DFT results

With r²SCAN, we obtain for L21 MnRh2Ti a lowest optical phonon at the zone centre (negative if imaginary) of 191.5 cm⁻¹.

Calculations on AgCu5 (P4/mmm) (-1.5% uniaxial strain along [110]) with PET-OMAD-S (machine-learned potential) yield a lowest optical phonon at the zone centre (negative if imaginary) of 77.27 cm⁻¹.

Calculations on HfPtAl (P6_3/mmc) (on the lattice of TiPtAl) with r²SCAN yield a lowest optical phonon at the zone centre (negative if imaginary) of 94.42 cm⁻¹.

With PBEsol, we obtain for In2GaN2As (P3m1) a lowest optical phonon at the zone centre (negative if imaginary) of 22.36 cm⁻¹.

With PBEsol, we obtain for AlTaPt2 (Pmm2) a lowest optical phonon at the zone centre (negative if imaginary) of 58.63 cm⁻¹.

With GFN1-xTB (tight binding), we obtain for V2TiSiC4 (P3m1) a lowest optical phonon at the zone centre (negative if imaginary) of 76.00 cm⁻¹.

With HSE06, we obtain for TaMo7 (P4/mmm) a lowest optical phonon at the zone centre (negative if imaginary) of 141.0 cm⁻¹.

Calculations on ordered In0.4Al0.6P0.2As0.8 (I-4m2) (+2.4% shear strain between [001] and [100]) with r²SCAN yield a lowest optical phonon at the zone centre (negative if imaginary) of 50.73 cm⁻¹, a mean electronic relative permittivity of 9.283 and a long-wavelength refractive index (mean over directions) of 3.047.